Calculated properties

| crystal | symmetry | system | functional | result | experimental value |
|---|---|---|---|---|---|
| Fe3Ta3N | Fd-3m | - | DFT (r2SCAN) | site moments (Ta) -0.07 μB | - |
| MgSnAsP | Cc | at 300 K | r2SCAN+rVV10 | lattice thermal conductivity 13 W/(m K); isotopically pure lattice thermal conductivity 13 W/(m K); lattice thermal conductivity in 100 nm grains 5.2 W/(m K); lattice thermal diffusivity 9.0 mm²/s; isochoric heat capacity 1.45 MJ/(m³ K); heat capacity weighted anharmonic linewidth percent of frequency 0.87 | - |
| ZrKFr2OF5 | I4mm | - | DFT (r2SCAN) | hole mass (in the ab plane) 2.5 m_e | - |
| Fe5Ge | P-3m1 | - | DFT-PBEsol | volume 11 Å³ per atom | - |
| Sc2CO | R-3m | - | r2SCAN+rVV10 | density 4.12 g/cm³; energy above competing phases 22 meV/atom; cohesive energy 6.92 eV/atom; states at Fermi level 0.03 per eV per atom | - |
| NiY2BaO5 | Immm | - | r2SCAN+U | elongation of the equilibrium shape 1.07; flatness of the equilibrium shape 1.084; mean surface energy of the equilibrium shape 1.13 J/m²; formation energy of a 5 nm particle -3.003 eV per atom; sphericity of the equilibrium shape 0.93 | - |
| Fe3MnW2 | R-3m | - | DFT (r2SCAN) | formation energy 0.1 eV per atom | - |
| AlNaOSe | Pmc21 | - | DFT (r2SCAN) | energy above hull 102 meV/atom; cohesive energy 4.54 eV/atom; density 3.09 g/cm³ | - |
| BaSr3Zn2 | P4mm | - | DFT (r2SCAN) | cohesive energy 1.86 eV/atom; density 3.78 g/cm³ | - |
| ordered In1.5Al0.5O3 | R-3 | (11-20) slab, terminated by a half layer of O over O and 2 In, from the bulk band edges | hybrid DFT (HSE06) | surface ionization energy 7.3 eV | - |
| Ti2CaO5 | Pmmn | electrons in the conduction band | r2SCAN + spin-orbit coupling | Seebeck coefficient at 600 K (doping 1e+18 per cm³) -673 μV/K; Seebeck coefficient at 600 K (doping 1e+19 per cm³) -474 μV/K; Seebeck coefficient at 600 K (doping 1e+20 per cm³) -278 μV/K; Seebeck coefficient at 600 K (doping 1e+21 per cm³) -94 μV/K | - |
| film of CdZnTe2(100) [zincblende (110)] on cubic C(110) | - | - | r2SCAN+rVV10 with HSE06 band edges | conduction offset (film less substrate) -3.58 eV | - |
| X2-Sc2SiO5 | - | hole-type charge carriers | HSE06 + spin-orbit coupling | highest power factor over relaxation time (300 K) 13 ×10¹⁰ W/(m K² s); highest power factor over relaxation time (600 K) 14 ×10¹⁰ W/(m K² s); highest power factor over relaxation time (900 K) 15 ×10¹⁰ W/(m K² s) | - |
| Ru(0001) on Sn-ended SrSnO3(010) (orthorhombic perovskite structure) | - | - | r2SCAN+rVV10 | spacing 1.89 Å | - |
| wurtzite ZnSe | P63mc | - | hybrid DFT (HSE06) | calculated least direct gap 2.52 eV | band gap 2.8 eV (wurtzite, 0 K, direct) |
| PbBAsO5 | P31 | - | r2SCAN shifted to the HSE06 gap | onset of direct absorption at 1 per μm 5.48 eV; calculated onset above band gap 0.21 eV; onset of direct absorption at 10 per μm 5.60 eV; direct absorption at 589 nm 0.00 per μm; efficiency of an ideal solar cell 0.5 μm thick by direct absorption 0.0 % | - |